Calculated properties

* 211 MAX phase Ta2AlC: r²SCAN superconducting temperature at other mu star (0.10) 0.16 K, superconducting temperature at other mu star (0.16) 0.00 K
* TaRu3 (I4/mmm): r²SCAN superconducting temperature at other mu star (0.10) 7.5 K, superconducting temperature at other mu star (0.16) 4.1 K
* orthorhombic Ba2CuAu (Pmc21): PBEsol+SOC superconducting temperature at other mu star (0.10) 0.00 K, superconducting temperature at other mu star (0.16) 0.00 K
* hexagonal Re3N (P-6m2): r²SCAN superconducting temperature at other mu star (0.10) 2.9 K, superconducting temperature at other mu star (0.16) 0.85 K
* orthorhombic YRhZn (Pnma): r²SCAN superconducting temperature at other mu star (0.10) 0.56 K, superconducting temperature at other mu star (0.16) 0.00 K
* cubic Y4Ga6Al7 (Im-3m): r²SCAN superconducting temperature at other mu star (0.10) 0.90 K, superconducting temperature at other mu star (0.16) 0.15 K
* orthorhombic TiCuGe (Pnma): r²SCAN superconducting temperature at other mu star (0.10) 0.11 K, superconducting temperature at other mu star (0.16) 0.00 K
* rock-salt indium(II) telluride: PBEsol+SOC superconducting temperature at other mu star (0.10) 2.6 K, superconducting temperature at other mu star (0.16) 1.2 K
* antiperovskite Sc3SnC: PBEsol+SOC superconducting temperature at other mu star (0.10) 0.00 K, superconducting temperature at other mu star (0.16) 0.00 K
* cubic HfMo2 (Fd-3m): PBEsol+SOC superconducting temperature at other mu star (0.10) 0.00 K, superconducting temperature at other mu star (0.16) 0.00 K
* NbW5 (Cmmm): PBEsol+SOC superconducting temperature at other mu star (0.10) 0.00 K, superconducting temperature at other mu star (0.16) 0.00 K
* hexagonal YMgAg (P-62m): r²SCAN superconducting temperature at other mu star (0.10) 0.58 K, superconducting temperature at other mu star (0.16) 0.00 K
* tetragonal NiRh4Zn5 (P4/mmm): r²SCAN superconducting temperature at other mu star (0.10) 0.00 K, superconducting temperature at other mu star (0.16) 0.00 K
* cubic titanium trialuminide: r²SCAN superconducting temperature at other mu star (0.10) 0.33 K, superconducting temperature at other mu star (0.16) 0.00 K
* tetragonal Cu3Ag (P4/nmm): r²SCAN superconducting temperature at other mu star (0.10) 0.00 K, superconducting temperature at other mu star (0.16) 0.00 K
* monoclinic Sc6SiS5 (C2/m): r²SCAN superconducting temperature at other mu star (0.10) 0.88 K, superconducting temperature at other mu star (0.16) 0.10 K
* Pt2CuIn (P4/mmm): r²SCAN superconducting temperature at other mu star (0.10) 0.00 K, superconducting temperature at other mu star (0.16) 0.00 K
* orthorhombic Sb2Te (Cmcm): PBEsol+SOC superconducting temperature at other mu star (0.10) 5.4 K, superconducting temperature at other mu star (0.16) 3.3 K